Simulation summary

Formula	Symmetry	Case	Theory	N_v*K* for electrons (n = 10²⁰ cm⁻³, T = 600 K)	n-type power factor anisotropy at 600 K (best-axis peak over worst-axis value at the same doping)	Complexity factor (p-type, 10²⁰ carriers/cm³, 600 K)	Ratio of the maximum p-type power factor along the best axis to the worst-axis power factor at the same carrier concentration and 600 K
Y2SiCl2	R-3m	temperature: 600, doping: 20	DFT (r2SCAN)	8.3	303.0	2.3	556.1